First-principles data

crystal; space group; method; theoretical bandgap [eV]
orthorhombic Li2NH (lithium imide); Pnma, orthorhombic; HSE06 hybrid DFT; 3.57
triclinic Ge4SSeTe2; P1, triclinic; DFT-LDA; 0.36
orthorhombic VRuP; Pnma, orthorhombic; HSE06 hybrid DFT; 0.00
orthorhombic K2PtO2; Immm, orthorhombic; HSE06 hybrid DFT; 3.60